Simulation summary

[DFT (r2SCAN)] La2Zn3InGa4 (P-4m2): avg. Bader vol. (La) = 23.4 Å³, avg. Bader vol. (Zn) = 17.6 Å³, avg. Bader vol. (In) = 22.7 Å³, avg. Bader vol. (Ga) = 20.4 Å³
[vdW-DF3-opt2] BiS2 (C2/m): volume = 24 A^3/atom